DFT results

PbO (Pmn21) was studied in vdW-DF2, where its unit cell volume equals 88.54 Å³, its number of formula units Z equals 2 and its volume per atom equals 22.14 Å³.
Within r²SCAN, GaHo4S3 (Pm-3m) is found to have a unit cell volume (8 atoms) of 173.0 Å³ and a volume per atom of 21.62 Å³.
Co5W (Amm2) was studied in PET-OMat-S (machine-learned potential), where its unit cell volume (12 atoms) equals 139.2 Å³ and its volume per atom equals 11.60 Å³.
Zn2Pt2MgLa (P-3m1) was studied in r²SCAN, where its unit cell volume equals 115.4 Å³ and its number of atoms in the cell equals 6.
Within r²SCAN, CuIrK2H6 (P-3m1) is found to have a unit cell volume of 138.1 Å³ and a number of atoms in the cell of 10.
Within r²SCAN, Ta2Ti4C5 (C2/m) is found to have a unit cell volume (22 atoms) of 251.9 Å³.
Within r²SCAN, CaIrBe (Imma) is found to have a unit cell volume (12 atoms) of 191.4 Å³.
Ge3Si (P3m1) was studied in LDA, where its unit cell volume equals 84.68 Å³, its number of atoms in the cell equals 4 and its volume per atom equals 21.17 Å³.
Within r2SCAN+rVV10, MgCaGe (Pnma) is found to have a unit cell volume of 274.8 Å³ and a number of atoms in the cell of 12.
NaLuTe2 (R-3m) was studied in r²SCAN, where its unit cell volume (hexagonal axes) equals 367.8 Å³, its number of formula units Z equals 3 and its volume per atom equals 30.65 Å³.
Rb2I3BrF2 (I4mm) was studied in PET-MAD-S 1.6 (machine-learned potential), where its unit cell volume equals 547.2 Å³ and its number of formula units Z equals 2.
TiZrS4 (Imma) was studied in PET-OMAD-S (machine-learned potential), where its unit cell volume equals 492.2 Å³ and its number of formula units Z equals 4.
Within GGA-PBEsol, Ru3V (Pm-3m) is found to have a unit cell volume of 53.08 Å³, a number of atoms in the cell of 4 and a volume per atom of 13.27 Å³.
TcGa7ZnAg7Te4S12 (P1) was studied in r²SCAN, where its unit cell volume equals 753.6 Å³ and its number of atoms in the cell equals 32.
MgPt3 (Fmmm) was studied in PET-MAD-S 1.6 (machine-learned potential), where its unit cell volume equals 245.8 Å³ and its number of atoms in the cell equals 16.
Within MACE-MPA-0 (machine-learned potential), orthorhombic RhGe is found to have a unit cell volume of 123.7 Å³, a number of atoms in the cell of 8 and a volume per atom of 15.47 Å³.
SnCdK2S4 (I-4) was studied in PET-OMat-S+D3(BJ) (machine-learned potential), where its unit cell volume equals 448.5 Å³, its number of formula units Z equals 2 and its volume per atom equals 28.03 Å³.
WTiGe (P4/nmm) was studied in r²SCAN, where its unit cell volume (6 atoms) equals 97.02 Å³.
Within r²SCAN, LiAlSe2 (Fdd2) is found to have a unit cell volume of 740.3 Å³, a number of formula units Z of 8 and a volume per atom of 23.13 Å³.
Ba2Ge2O5S (Pmm2) was studied in GGA-PBE, where its unit cell volume equals 161.3 Å³ and its number of formula units Z equals 1.
Within r²SCAN, Fe3Co (P4/nmm) is found to have a unit cell volume (8 atoms) of 92.25 Å³ and a volume per atom of 11.53 Å³.
CrCs3O8 (I-42m) was studied in SevenNet-0+D3(BJ) (machine-learned potential), where its unit cell volume (Z = 2) equals 431.6 Å³ and its volume per atom equals 17.98 Å³.
Within r2SCAN+D3(BJ), SbTeCl (P3m1) is found to have a unit cell volume (3 atoms) of 93.62 Å³.
Within LDA, InLiO (P4/mmm) is found to have a unit cell volume (3 atoms) of 38.44 Å³.
Within r2SCAN+rVV10, Sn2SSeTe2 (P3m1) is found to have a unit cell volume of 168.4 Å³ and a number of formula units Z of 1.
ordered NaLiZnSe0.5S1.5 (Cm) was studied in HSE, where its unit cell volume equals 381.4 Å³ and its number of atoms in the cell equals 20.
Within MACE-MPA-0 (machine-learned potential), Cu2CeCd (P63/mmc) is found to have a unit cell volume of 160.2 Å³, a number of atoms in the cell of 8 and a volume per atom of 20.03 Å³.
Within r2SCAN+U, Li4Mo5F19 (C2/c) is found to have a unit cell volume of 1369 Å³ and a number of atoms in the cell of 112.
Pt2RhSc (P4/mmm) was studied in GGA-PBEsol, where its unit cell volume equals 60.33 Å³, its number of formula units Z equals 1 and its volume per atom equals 15.08 Å³.
MoI2 (Cmce) was studied in optB88-vdW, where its unit cell volume equals 2547 Å³, its number of atoms in the cell equals 72 and its volume per atom equals 35.38 Å³.
Li2SrCaF6 (R32) was studied in HSE, where its unit cell volume (hexagonal axes) equals 339.3 Å³ and its number of formula units Z equals 3.
Within PBE+U, IrMnBa3O6 (R-3c) is found to have a unit cell volume (hexagonal axes) of 1049 Å³, a number of formula units Z of 6 and a volume per atom of 15.89 Å³.